crystal & space group & method & remark & result \\
\hline
MnVO$_3$-I & - & r2SCAN+U shifted to the HSE06 gap & - & theoretical optical absorption onset relative to E$_g$ 0.04 eV; threshold energy for direct absorption of 10 per micrometer 2.89 eV; α$_{dir}$(589 nm) 0.00 per μm; ideal PCE at 0.5 μm absorber thickness (direct transitions only) 8.4 % \\
rhombohedral Bi$_2$CdPtO$_6$ & #146 & r2SCAN shifted to the HSE06 gap & - & theoretical optical absorption onset relative to E$_g$ 0.09 eV; threshold energy for direct absorption of 10 per micrometer 2.93 eV; α$_{dir}$(589 nm) 0.00 per μm; ideal PCE at 0.5 μm absorber thickness (direct transitions only) 16.4 % \\
trigonal Sr$_3$ZnRu$_2$O$_9$ & #164 & r2SCAN shifted to the HSE06 gap & - & theoretical optical absorption onset relative to E$_g$ 0.23 eV; threshold energy for direct absorption of 10 per micrometer 3.00 eV; α$_{dir}$(589 nm) 0.00 per μm; ideal PCE at 0.5 μm absorber thickness (direct transitions only) 6.6 % \\
Ra3Cm2MoO9 & P-3m1 & r2SCAN shifted to the HSE06 gap & - & theoretical optical absorption onset relative to E$_g$ 0.05 eV; threshold energy for direct absorption of 10 per micrometer 2.71 eV; α$_{dir}$(589 nm) 0.00 per μm; ideal PCE at 0.5 μm absorber thickness (direct transitions only) 10.9 % \\
monoclinic MgZn$_2$Te$_3$ & #9 & r2SCAN+rVV10 shifted to the HSE06 gap & - & theoretical optical absorption onset relative to E$_g$ 0.04 eV; threshold energy for direct absorption of 10 per micrometer 3.46 eV; α$_{dir}$(589 nm) 0.00 per μm; ideal PCE at 0.5 μm absorber thickness (direct transitions only) 9.7 % \\
monoclinic Li$_3$HoEr$_2$Se$_6$ & #12 & r2SCAN shifted to the HSE06 gap & 4f levels left out & theoretical optical absorption onset relative to E$_g$ 1.19 eV; threshold energy for direct absorption of 10 per micrometer 3.66 eV; α$_{dir}$(589 nm) 0.00 per μm; ideal PCE at 0.5 μm absorber thickness (direct transitions only) 0.6 % \\
triclinic CNTSe & #1 & r2SCAN shifted to the HSE06 gap & - & theoretical optical absorption onset relative to E$_g$ 0.00 eV; threshold energy for direct absorption of 10 per micrometer 1.07 eV; α$_{dir}$(589 nm) 46 per μm; ideal PCE at 0.5 μm absorber thickness (direct transitions only) 31.9 % \\
trigonal Rb$_2$Gd$_2$Te$_3$S & #156 & r2SCAN+rVV10 shifted to the HSE06 gap & - & theoretical optical absorption onset relative to E$_g$ 0.55 eV; threshold energy for direct absorption of 10 per micrometer 2.67 eV; α$_{dir}$(589 nm) 0.38 per μm; ideal PCE at 0.5 μm absorber thickness (direct transitions only) 15.4 % \\
triclinic C$_{30}$H$_{32}$N$_6$NiO$_4$P$_2$S$_4$ & #2 & r2SCAN+rVV10 shifted to the HSE06 gap & - & theoretical optical absorption onset relative to E$_g$ 0.57 eV; α$_{dir}$(589 nm) 0.00 per μm; ideal PCE at 0.5 μm absorber thickness (direct transitions only) 7.7 % \\
orthorhombic CaAgAs & #62 & r2SCAN shifted to the HSE06 gap & - & theoretical optical absorption onset relative to E$_g$ 0.07 eV; threshold energy for direct absorption of 10 per micrometer 1.87 eV; α$_{dir}$(589 nm) 17 per μm; ideal PCE at 0.5 μm absorber thickness (direct transitions only) 9.4 % \\
tetragonal K$_2$Y$_4$Sn$_2$S$_{11}$ & #130 & r2SCAN+rVV10 shifted to the HSE06 gap & - & theoretical optical absorption onset relative to E$_g$ 0.84 eV; threshold energy for direct absorption of 10 per micrometer 3.53 eV; α$_{dir}$(589 nm) 0.00 per μm; ideal PCE at 0.5 μm absorber thickness (direct transitions only) 3.6 % \\
In2UBr6 & P21/c & r2SCAN+U shifted to the HSE06 gap & - & theoretical optical absorption onset relative to E$_g$ 0.06 eV; threshold energy for direct absorption of 10 per micrometer 4.67 eV; α$_{dir}$(589 nm) 0.00 per μm \\
orthorhombic Ca$_{11}$InSb$_9$ & #45 & r2SCAN+rVV10 shifted to the HSE06 gap & - & theoretical optical absorption onset relative to E$_g$ 0.20 eV; threshold energy for direct absorption of 10 per micrometer 1.83 eV; α$_{dir}$(589 nm) 28 per μm; ideal PCE at 0.5 μm absorber thickness (direct transitions only) 28.4 % \\
tetragonal palladium(II) selenide & #135 & r2SCAN shifted to the HSE06 gap & - & theoretical optical absorption onset relative to E$_g$ 0.10 eV; threshold energy for direct absorption of 10 per micrometer 1.28 eV; α$_{dir}$(589 nm) 53 per μm; ideal PCE at 0.5 μm absorber thickness (direct transitions only) 27.3 % \\
monoclinic KBiSnS$_3$ & #11 & r2SCAN shifted to the HSE06 gap + SOC & - & theoretical optical absorption onset relative to E$_g$ 0.19 eV; threshold energy for direct absorption of 10 per micrometer 2.37 eV; α$_{dir}$(589 nm) 7.7 per μm; ideal PCE at 0.5 μm absorber thickness (direct transitions only) 24.3 % \\
AgMgRuF6 & P-31c & r2SCAN shifted to the HSE06 gap & - & theoretical optical absorption onset relative to E$_g$ 0.10 eV; threshold energy for direct absorption of 10 per micrometer 4.53 eV; α$_{dir}$(589 nm) 0.00 per μm; ideal PCE at 0.5 μm absorber thickness (direct transitions only) 3.3 % \\